Computed values

hybrid DFT (HSE06) predicts that YCuTl5 (space group P4/mmm, no. 123) has a volume of the unit cell of 178.5 Å³, a number of atoms in the cell of 7 and a volume per atom of 25.50 Å³.

hybrid DFT (HSE06) predicts that Na3Ca2TaO6 (space group Fddd) has a conventional cell volume of 1226 Å³ and a number of atoms in the cell of 96.

MACE-MPA-0+D3(BJ) (machine-learned potential) gives BaSrSnS4 (space group P21/m, no. 11) a cell volume V (Z = 2) of 388.9 Å³ and a volume per atom of 27.78 Å³.

DFT-PBEsol gives tetragonal rutile vanadium dioxide a unit cell volume (6 atoms) of 57.66 Å³ and a volume per atom of 9.609 Å³.

DFT (r2SCAN) predicts that RbSbF6 (space group R-3) has a unit cell volume (hexagonal axes, Z = 3) of 386.9 Å³ and a volume per atom of 16.12 Å³.

MACE-MPA-0 (machine-learned potential) predicts that TaWMo2Co12 (space group P-6m2, no. 187) has a unit cell volume of 187.1 Å³ and a number of atoms in the cell of 16.

r2SCAN+rVV10 predicts that RhAu3Sb2 (space group P21/m, no. 11) has a unit-cell volume of 1428 Å³, a number of atoms in the cell of 72 and a volume per atom of 19.83 Å³.

DFT (r2SCAN) predicts that Ag3AsS3 (space group R3c) has a unit cell volume (hexagonal axes, 42 atoms) of 911.8 Å³.

HSE12 predicts that Ti2Zr2N (space group P4/mmm, no. 123) has a volume of the conventional unit cell of 81.12 Å³ and a number of atoms in the cell of 5.

hybrid DFT (HSE06) predicts that La4Hg3Ga (space group R-3m) has a cell volume (hexagonal axes) of 704.0 Å³, a number of atoms in the cell of 24 and a volume per atom of 29.33 Å³.

DFT-PBE predicts that K3LaF6 (space group P21/c) has a unit cell volume of 417.8 Å³, a number of formula units Z of 2 and a volume per atom of 20.89 Å³.

DFT-PBEsol predicts that ordered Sn0.4Ge0.3Si0.3 (space group Imm2, no. 44) has a unit-cell volume of 537.5 Å³ and a number of atoms in the cell of 20.

r2SCAN+U gives Cu2B2O5 (space group P-1, no. 2) a unit-cell volume (18 atoms) of 175.9 Å³.

PBE+D3(BJ) gives TaW2ZrSe6S2 (space group Pm) a unit cell volume of 247.1 Å³ and a number of atoms in the cell of 12.

r2SCAN+rVV10 predicts that Sn2GeO6 (space group P21212, no. 18) has a unit cell volume of 395.3 Å³, a number of atoms in the cell of 36 and a volume per atom of 10.98 Å³.

MACE-MPA-0 (machine-learned potential) gives Si3Ge (space group C2) a unit cell volume of 448.7 Å³, a number of atoms in the cell of 24 and a volume per atom of 18.70 Å³.